DFT results

| compound | space group | system | method | remark | result |
|---|---|---|---|---|---|
| ScNiGa2 contact on ZnO(0001) | - | - | r2SCAN with HSE06 band edges | this method failed its lab check | n-type SBH -0.91 eV; p-type SBH 3.41 eV |
| Ca2K3O6Ru | C2/m, No. 12 | T = 300 K | DFT-r2SCAN | - | 50% thermal conductivity accumulation frequency at 100 nm grain size 89 1/cm; 90% thermal conductivity accumulation frequency at 100 nm grain size 242 1/cm |